GeSb4Se4 (space group P-3m1); HSE06 hybrid DFT; computed Eg (with SOC): 0.20 eV
MgTe0.5Se0.5 (space group P63mc), random alloy; HSE06 hybrid DFT; computed Eg (with SOC): 2.91 eV; computed bandgap bowing coefficient b: 1.80 eV; band gap bowing with SOC: 1.74 eV
rhombohedral Tl4Sm3DyS8 (space group R-3m, No. 166); HSE06 hybrid DFT (remark: 4f levels left out); computed Eg (with SOC): 2.13 eV
orthorhombic Sn3Se3S (space group Cmcm, No. 63); HSE06 hybrid DFT; computed Eg (with SOC): 0.00 eV
orthorhombic Ba2SnTeSe5 (space group Cmc21, No. 36); r2SCAN+rVV10; computed Eg (with SOC): 0.00 eV
orthorhombic CuPtS2 (space group Pmna, No. 53); HSE06 hybrid DFT; computed Eg (with SOC): 0.00 eV
MnTaTe2 (space group Cmce); r2SCAN+rVV10; computed Eg (with SOC): 0.00 eV
triclinic ordered CaZr0.25Ti0.75SiO5 (space group P-1, No. 2); HSE06 hybrid DFT; computed Eg (with SOC): 4.85 eV